Simulation summary

According to PET-OMat-S (machine-learned potential), rhombohedral Mg2Lu2Pt3 (R-3m, rhombohedral) has a single-crystal elastic constant C44 of 31.20 GPa, a ν_VRH of 0.344, an aggregate compressional wave velocity VP of 3.446 km s⁻¹, a transverse acoustic velocity vT in polycrystalline form of 1.681 km s⁻¹ and a Debye temperature (elastic) of 206.2 K.